Formula  Symmetry  measured  Functional  Result
zinc-blende CdSe  F-43m  CdSe (wurtzite, P63mc): electronic permittivity 6.1 (averaged)  r²SCAN  bandgap temperature coefficient dE_g/dT at 300 K -0.37 meV/K; band gap ZPR -56 meV; vibrational correction to the energy gap at 300 K including zero-point motion -142 meV; change in band gap from 0 to 300 K -86 meV; orientationally averaged clamped-ion permittivity 6.50
Hf3In5  Cmmm, #65  -  r²SCAN  K0 95 GPa